{"compound": "Mg₂Ir₅AlB₂ (001)", "space_group": "P4/mbm", "system": "slab: large", "method": "r²SCAN", "ΔE_ads(CO) at the r²SCAN level [eV]": -2.68}